Q: What does PET-OMat-S (machine-learned potential) give for LaAgCu4 (space group F-43m)?
A: The volume of the unit cell (Z = 4) is 390.1 Å³ and the volume per atom is 16.25 Å³.

Task: estimate the DFT-r2SCAN result for La3NTeSe (space group P21/m).
Answer: volume of the unit cell 371.2 Å³ and number of formula units Z 2

Task: estimate the PBE+D3(BJ) result for Zn2SSe (space group P3m1).
Answer: unit cell volume 83.82 Å³ and number of formula units Z 1

Task: estimate the DFT-r2SCAN result for ErAlN2 (erbium aluminum nitride) (space group R-3m).
Answer: cell volume V (hexagonal axes) 133.3 Å³, number of formula units Z 3 and volume per atom 11.11 Å³

Task: estimate the DFT-r2SCAN result for In32IrS31 (space group Cm).
Answer: cell volume 3089 Å³, number of atoms in the cell 128 and volume per atom 24.13 Å³

Q: What does optB88-vdW give for the Nb-Ru-Sn compound Nb6RuSn (space group Pm-3)?
A: The cell volume V is 144.0 Å³ and the number of formula units Z is 1.

Task: estimate the DFT-PBE result for Al4P3N (space group Amm2).
Answer: conventional cell volume 286.0 Å³, number of formula units Z 2 and volume per atom 17.87 Å³

Task: estimate the r2SCAN-L result for the Hf-Nb-Mo compound HfNb2Mo (space group Immm).
Answer: unit-cell volume 146.7 Å³ and number of formula units Z 2

Task: estimate the r2SCAN+SOC result for the Pd-Cu-Sn compound PdCu2Sn2 (space group P-6m2).
Answer: volume of the conventional unit cell (5 atoms) 89.86 Å³

Q: What does PET-OMat-S (machine-learned potential) give for Li2NaBi (space group Fm-3m)?
A: The conventional cell volume is 344.8 Å³ and the number of atoms in the cell is 16.

Task: estimate the DFT-r2SCAN result for wurtzite gallium(III) phosphide (space group P63mc).
Answer: unit cell volume (Z = 2) 81.01 Å³

Task: estimate the r2SCAN+D3(BJ) result for AlAsSiSe (space group P3m1).
Answer: volume of the conventional unit cell (Z = 1) 95.40 Å³ and volume per atom 23.85 Å³

Task: estimate the DFT-r2SCAN result for SrRhAgAs (strontium rhodium silver arsenide) (space group P4/nmm).
Answer: unit-cell volume 179.4 Å³ and number of formula units Z 2

Task: estimate the r2SCAN+rVV10 result for RbTlPuCl6 (rubidium thallium plutonium chloride) (space group P-31c).
Answer: unit cell volume (18 atoms) 603.9 Å³

Q: What does DFT-r2SCAN give for BC2N (space group R3m)?
A: The unit cell volume (hexagonal axes) is 69.84 Å³ and the number of atoms in the cell is 12.

Task: estimate the DFT-r2SCAN result for MgCu2AlSi3AsP8 (space group P-4).
Answer: unit cell volume 305.3 Å³ and number of formula units Z 1

Q: What does DFT-PBEsol give for HfTiSiGe (space group P21/m)?
A: The unit cell volume is 129.4 Å³ and the number of formula units Z is 2.

Task: estimate the PET-OMat-S (machine-learned potential) result for Rb2Au2HfS4 (rubidium gold hafnium sulfide) (space group C222).
Answer: volume of the conventional unit cell 499.9 Å³, number of formula units Z 2 and volume per atom 27.77 Å³

Q: What does DFT (LDA) give for ordered Na0.5Li0.5InTe2 (space group I-4)?
A: The unit cell volume is 543.4 Å³ and the number of atoms in the cell is 16.

Q: What does DFT-HSE06 give for Y4CBi2 (space group Fmmm)?
A: The cell volume is 743.0 Å³ and the number of atoms in the cell is 28.

Q: What does PET-OMAD-S (machine-learned potential) give for GaAlNP (space group R3m)?
A: The cell volume (hexagonal axes) is 185.1 Å³, the number of atoms in the cell is 12 and the volume per atom is 15.42 Å³.

Q: What does DFT-PBE give for In2AlSbAs2 (space group I-4m2)?
A: The unit-cell volume (Z = 2) is 352.3 Å³.

Task: estimate the PET-OMat-S (machine-learned potential) result for the Zr-Cr-Mn-Co compound Zr2CrMnCo2 (space group Cmcm).
Answer: unit-cell volume (24 atoms) 342.8 Å³

Task: estimate the DFT-r2SCAN result for Cu2CdSiS4 (space group I-42m).
Answer: volume of the conventional unit cell (16 atoms) 305.3 Å³